We ran r2SCAN on tetragonal YMo₅ (P4/mmm, #123) and found that its unit cell volume (Z = 1) is 104.4 Å³ and its volume per atom is 17.40 Å³.
We ran PBEsol on monoclinic Al₂SiGeO₇ (Cm, #8) and found that its unit cell volume (Z = 2) is 231.0 Å³.
When monoclinic titanium monoxide (C2/m, #12) is calculated with r²SCAN+U, the unit cell volume (20 atoms) is 222.4 Å³.
We ran BEEF-vdW on cubic AuCdSb (P2₁3, #198) and found that its unit cell volume (12 atoms) is 318.0 Å³.
We ran MACE-MPA-0 (machine-learned potential) on tetragonal Ni₃Ag (I4/mmm, #139) and found that its unit cell volume is 201.6 Å³, its number of formula units Z is 4 and its volume per atom is 12.60 Å³.
When orthorhombic RbLa₂AgTe₄ (Cmcm, #63) is calculated with r²SCAN+rVV10, the unit cell volume (32 atoms) is 1154 Å³ and the volume per atom is 36.07 Å³.
When hexagonal AuGa (P6₃/mmc, #194) is calculated with MACE-MPA-0 (machine-learned potential), the unit cell volume (4 atoms) is 78.92 Å³.
When orthorhombic calcium scandate (Cmcm, #63) is calculated with PBE0-1/3, the unit cell volume is 328.7 Å³, the number of formula units Z is 4 and the volume per atom is 11.74 Å³.